[MS2] MnPd6In (P4/mmm): average volume per atom = 15.0 Å^3/atom
[HSE06 with spin–orbit coupling] tetragonal ordered PtSe₀.₅S₀.₅ (#115), n-type carriers: (PF/τ)_max (300 K) = 12 ×10¹⁰ W/(m K² s), (PF/τ)_max (600 K) = 38 ×10¹⁰ W/(m K² s), (PF/τ)_max (900 K) = 70 ×10¹⁰ W/(m K² s)
[PBEsol] LuAl2N3 (Imm2): lowest zone-centre optic mode frequency (negative when imaginary) = 157.3 cm^-1
[HSE06] tetragonal V₂Pt₃ (#139): ΔE_f = -0.65 eV per atom
[r²SCAN+rVV10] pyrochlore Bi₂Ir₂O₇(100) on top of tetragonal NiSi₃P₄(100): smallest cross-interface atomic separation = 1.54 Å
[r²SCAN+rVV10] orthorhombic Sr₂Pd₂Bi (#71): mean net atomic charge of Sr from Bader analysis = 1.35 e, mean net atomic charge of Pd from Bader analysis = -0.96 e, mean net atomic charge of Bi from Bader analysis = -0.78 e
[r²SCAN shifted to the HSE06 gap] cubic K₂NpPuO₆ (#225): direct optical absorption onset E_onset at 10 μm⁻¹ = 3.55 eV, α_direct at λ = 589 nm = 0.00 per μm, ideal solar cell efficiency η (thickness L = 0.5 μm, direct absorption) = 3.6 %
[PET-OMat-S (machine-learned potential)] monoclinic Sc₆Te₂Se (#12), Seᵢ× center, 27-atom supercell, elemental reference states: energy of formation = -1.02 eV
[MACE-MPA-0 (machine-learned potential)] CuSnCl3 (Pm): ΔE_f = -0.87 eV per atom
[LDA] rhombohedral Sn₂Te₃ (#166), Bᵢ× center, Sn-rich limit, 35-atom supercell (remark: doubtful: it includes the strain energy of another functional's geometry): energy of formation = 1.37 eV
[r²SCAN+rVV10] orthorhombic Na₂PtO₂(001) on top of rhombohedral Bi₂GeTe₄(0001): work of separation per unit area = 0.423 J m⁻², smallest cross-interface atomic separation = 3.14 Å, interface dipole Δ = -1.77 eV
[GW (G0W0 from r²SCAN)] orthorhombic CdSiN₂ (#33): calculated direct band gap = 3.58 eV, spectral weight of the quasiparticle peak at the VBM = 0.78, spectral weight of the quasiparticle peak at the CBM = 0.82, calculated electronic band gap E_g with SOC included = 3.02 eV, calculated lowest direct bandgap including spin-orbit interaction = 3.58 eV
[r²SCAN+rVV10 with HSE06 band edges] Te2O3F2 (P-1), interstitial F, in the growth that favours it most: E_f(q = +1, E_F = E_VBM) = -0.48 eV, E_f(q = -1, E_F = E_VBM) = 3.56 eV
[LDA] rhombohedral Al₂B₄N₅P (#146): orientationally averaged effective hole mass (harmonic average) = 1.178 mₑ
[r²SCAN] K5AuCl4 (C2/m), (010) surface, 6.7 Å film: E_surf = 0.29 J m⁻²
[r²SCAN] ScAgTe2 (P-3m1): calculated E_gap = 0.48 eV
[r²SCAN] Bi2MgHfO6 (P21/c), at 300 K: frequency ω at which the normalized cumulative κ_L reaches 50% = 41 cm^-1, frequency ω at which the normalized cumulative κ_L reaches 90% = 220 cm^-1
[r²SCAN] CaY6S8 (Fm-3m): abs. cross section per particle volume (small sphere in water, 400–700 nm) = 22 μm²/μm³, abs. cross section per particle volume (small sphere in water, 700–1350 nm) = 27 μm²/μm³
[BEEF-vdW] hexagonal Zr₃Ir₂AuAl₃ (#189) (remark: doubtful: it includes the strain energy of another functional's geometry): ΔE_f = -0.79 eV per atom
[r²SCAN+rVV10] monoclinic CuAl(001) on top of fcc Ni(111): work of separation per unit area = 3.58 J m⁻², smallest cross-interface atomic separation = 2.39 Å, work function difference (CuAl minus Ni) = -0.49 eV
[r²SCAN] tetragonal Zr₅SnP₂ (#140): Fermi-level density of states g(E_F) in the presence of SOC = 0.79 per eV per atom
[HSE06+D3(BJ)] monoclinic C₈H₄N₂S₂ (#14), at a pressure of 2 GPa (remark: doubtful): electron band mass = 4.11 mₑ
[r²SCAN] monoclinic Hf₄C₂O (#12): mean net atomic charge of Hf from Bader analysis = 1.46 e, mean net atomic charge of C from Bader analysis = -2.18 e, mean net atomic charge of O from Bader analysis = -1.50 e
[r²SCAN] tetragonal La₂Ni₃RhGa₄ (#115): mean Bader atomic volume of lanthanum = 21.0 Å^3, mean Bader atomic volume of nickel = 16.3 Å^3, mean Bader atomic volume of rhodium = 20.2 Å^3, mean Bader atomic volume of gallium = 16.2 Å^3